Crystal  Space group  Theory  Maximum phonon frequency (r2SCAN) [cm^-1]  Softest cell-doubling zone-boundary phonon in r2SCAN (imaginary frequencies given as negative) [cm^-1]  r2SCAN upper-to-lower edge frequency ratio of the lowest phonon band gap (1 if no gap)
Ga5 Rh1 Ti6  Immm  r²SCAN, harmonic  303  65  1.00